Computed values

compound; symmetry; method; result
TaAu; P4/mmm; HSE12s; "second-order elastic constant C13 155.9 GPa; second-order elastic constant C33 316.7 GPa; second-order elastic constant C44 124.3 GPa; Poisson's ratio νH in the Hill approximation 0.323; polycrystalline P-wave velocity 4.214 km/s; transverse elastic wave velocity in the polycrystal 2.156 km/s"
MnCo2Pt9; P4/mmm; r2SCAN; "second-order elastic constant C13 189.5 GPa; second-order elastic constant C33 331.8 GPa; second-order elastic constant C44 115.8 GPa; maximum atom-resolved spin moment 4.142 Bohr magnetons; Poisson's ratio νH in the Hill approximation 0.323; polycrystalline P-wave velocity 4.483 km/s"
Cd2BeSSe2; P3m1; PBEsol; "second-order elastic constant C13 43.37 GPa; second-order elastic constant C33 123.8 GPa; second-order elastic constant C44 16.13 GPa; Poisson's ratio νH in the Hill approximation 0.352; polycrystalline P-wave velocity 4.107 km/s; transverse elastic wave velocity in the polycrystal 1.964 km/s"
Ga2SiSe; I-42d; PBEsol; "second-order elastic constant C13 46.90 GPa; second-order elastic constant C33 96.50 GPa; second-order elastic constant C44 41.99 GPa; Poisson's ratio νH in the Hill approximation 0.276; polycrystalline P-wave velocity 4.953 km/s; transverse elastic wave velocity in the polycrystal 2.754 km/s"
NaAlSbH; P6_3mc; PBEsol; "second-order elastic constant C13 12.50 GPa; second-order elastic constant C33 33.90 GPa; second-order elastic constant C44 14.07 GPa; Poisson's ratio νH in the Hill approximation 0.233; polycrystalline P-wave velocity 4.055 km/s; transverse elastic wave velocity in the polycrystal 2.394 km/s"
NbTe; P6_3/mmc; r2SCAN; "second-order elastic constant C13 104.5 GPa; second-order elastic constant C33 241.5 GPa; second-order elastic constant C44 125.8 GPa; Poisson's ratio νH in the Hill approximation 0.259; polycrystalline P-wave velocity 5.064 km/s; transverse elastic wave velocity in the polycrystal 2.890 km/s"
Na2InScS4; P-3m1; HSE06; "second-order elastic constant C13 22.86 GPa; second-order elastic constant C33 95.57 GPa; second-order elastic constant C44 15.23 GPa; Poisson's ratio νH in the Hill approximation 0.283; polycrystalline P-wave velocity 5.209 km/s; transverse elastic wave velocity in the polycrystal 2.867 km/s"